crystal	space group	system	functional	remark	result
MnCo3Ga4	P4/mmm	Ir_Co defect (8-fold site), 1 of 12 replaced	r2SCAN	doubtful	maximum local spin moment 3.363 μB
CuNbO3	C2/m	-	r2SCAN	-	C44 19.3 GPa; C55 45.9 GPa; C66 11.6 GPa; C15 -27.0 GPa; C25 -13.6 GPa; C35 -67.7 GPa
BaPbSnCl6	P42nm	-	r²SCAN+rVV10	-	average QTAIM charge of Ba 1.63 e; average QTAIM charge of Pb 1.36 e; average QTAIM charge of Sn 1.38 e; average QTAIM charge of Cl -0.73 e
LiSr2(CN2)Br3	Fd-3m	Li_Sr defect	DD-RSH-CAM	further charges may be stable	acceptor ionization energy (0/−1) 1.49 eV; transition level ε(0/−1) measured down from the CBM 5.22 eV